DFT results

Q: What does LDA give for MgTiRhIn in F-43m (remark: doubtful)?
A: The mean electronic relative permittivity is 24.59 and the long-wavelength refractive index (mean over directions) is 4.959.

Task: estimate the r²SCAN+U+rVV10 result for Bi1 Co2 Ga1 O5 in #1.
Answer: density 7.30 g/cm³ and energy above competing phases 84 meV/atom